| crystal | space group | theory | result |
|---|---|---|---|
| tetragonal Ti-Rh-Ga compound Ti₄Rh₅Ga | P4/mmm, tetragonal | DFT (r2SCAN) | energy above hull (E_hull) 73 meV per atom; E_coh 5.67 eV/atom; density of states at the Fermi level 0.98 per eV per atom; bare electronic specific heat coefficient γ 23.1 mJ/(mol K²); ρ_calc 8.86 g/cc |
| K2ZrGe2O7 | C2/c | DFT (r2SCAN) | molar heat capacity at constant volume at 50 K 49 J/(mol K); molar heat capacity at constant volume at 100 K 116 J/(mol K); molar heat capacity at constant volume at 200 K 192 J/(mol K); molar heat capacity at constant volume at 298 K 232 J/(mol K); molar heat capacity at constant volume at 600 K 276 J/(mol K); molar heat capacity at constant volume at 1000 K 290 J/(mol K) |